DFT results

| Crystal | Space group | Method | Result |
|---|---|---|---|
| Cd₂TeSe | R3m | r²SCAN+rVV10 | electron occupation of the 4p subshell per selenium atom 5.2; centroid of the occupied Se 4p PDOS (E_VBM = 0) -2.49 eV |
| Zn₉LaSr₂ | R3̄m | r²SCAN | electron occupation of the 5d subshell per lanthanum atom 3.0; barycentre of the filled part of the La 5d band referenced to the Fermi energy -2.06 eV; electron occupation of the 4f subshell per lanthanum atom 0.2; barycentre of the filled part of the La 4f band referenced to the Fermi energy -1.20 eV; electron occupation of the 3d subshell per zinc atom 10; barycentre of the filled part of the Zn 3d band referenced to the Fermi energy -7.38 eV |
| Au₂Pd₂Nb | C2/m | r²SCAN | electron occupation of the 4d subshell per niobium atom 4.1; barycentre of the filled part of the Nb 4d band referenced to the Fermi energy -2.82 eV; electron occupation of the 4d subshell per palladium atom 9.3; barycentre of the filled part of the Pd 4d band referenced to the Fermi energy -3.02 eV; electron occupation of the 5d subshell per gold atom 9.6; barycentre of the filled part of the Au 5d band referenced to the Fermi energy -4.90 eV |
| La₁₅Ge₉O | P6₃mc | r²SCAN | electron occupation of the 5d subshell per lanthanum atom 2.0; barycentre of the filled part of the La 5d band referenced to the Fermi energy -1.77 eV; electron occupation of the 4f subshell per lanthanum atom 0.1; barycentre of the filled part of the La 4f band referenced to the Fermi energy -1.31 eV; electron occupation of the 4s subshell per germanium atom 1.4; barycentre of the filled part of the Ge 4s band referenced to the Fermi energy -7.84 eV |